## BeSe4Zn3 (P-43m)
r²SCAN results
volume of the conventional unit cell: 170.1 Å³
number of formula units Z: 1

## AuCa8Gd15O32 (C2/m)
r²SCAN results
volume of the conventional unit cell: 1818 Å³
number of atoms in the cell: 112

## Sr2Pd2Mg (C2/c)
GGA-PBEsol results
volume of the conventional unit cell (Z = 4): 498.1 Å³

## HgSe5TeZn5 (P3m1)
GGA-PBEsol results
volume of the conventional unit cell (12 atoms): 292.5 Å³